Formula  Space group  Theory  Electron λ_mfp(300 K) [nm]
cubic ScHf6N8  No. 225  phonons alone in PBEsol, at 300 K  11.5